compound	space group	method	remark	Pugh's ratio B/G	compressional wave velocity [km s⁻¹]	transverse speed of sound [km s⁻¹]	average sound speed v_avg [km s⁻¹]	Debye temperature [K]	κph,min [W m⁻¹ K⁻¹]
K2PuCl6	P-1	r²SCAN+rVV10	-	5.03	2.33	0.92	1.05	101	0.25
orthorhombic Sr3VN3	Cmcm	DFT (r2SCAN)	-	1.88	5.40	3.01	3.35	376	0.90
rhombohedral SrCuAu4Zn2	R-3m	DFT (r2SCAN)	metallic, and in good metals electrons carry most of the heat	3.55	3.13	1.42	1.60	178	0.46
CuCoTe4	C2/m	DFT (r2SCAN)	metallic, and in good metals electrons carry most of the heat	1.78	3.43	1.95	2.16	224	0.49
triclinic Er6IrI10	P-1	r²SCAN+rVV10	-	1.50	2.53	1.50	1.66	150	0.28
orthorhombic VNiGe	Pnma	DFT (r2SCAN)	metallic, and in good metals electrons carry most of the heat	1.81	5.95	3.35	3.73	470	1.3
orthorhombic SrCa2Au4	Immm	DFT (r2SCAN)	metallic, and in good metals electrons carry most of the heat	2.63	3.06	1.54	1.73	174	0.39
DyNi2P2	I4/mmm	DFT (r2SCAN)	metallic, and in good metals electrons carry most of the heat	1.72	5.88	3.37	3.74	464	1.2
rhombohedral Ba4SrIn2	R-3m	DFT (r2SCAN)	metallic, and in good metals electrons carry most of the heat	2.04	2.48	1.35	1.51	126	0.23
tetragonal CuMg6ZnO8	P4/mmm	DFT (r2SCAN)	-	1.51	8.57	5.09	5.63	796	2.4
krausite (KFe(SO4)2·H2O)	-	r²SCAN+U	-	1.68	4.62	2.66	2.95	384	1.1
orthorhombic Ca3Au	Pnma	DFT (r2SCAN)	metallic, and in good metals electrons carry most of the heat	2.61	3.21	1.61	1.81	168	0.35
tetragonal ScRh2Sn	I4/mmm	DFT (r2SCAN)	metallic, and in good metals electrons carry most of the heat	2.17	5.45	2.92	3.26	382	0.97
cotunnite-type PbBr2	Pnma	r²SCAN+rVV10	-	2.74	2.44	1.21	1.36	130	0.28
YSnO2N	P63cm	DFT (r2SCAN)	-	2.03	6.79	3.70	4.13	513	1.4
tetragonal ScPd9Zn2	P4/mmm	DFT (r2SCAN)	metallic, and in good metals electrons carry most of the heat	3.78	4.61	2.04	2.30	278	0.80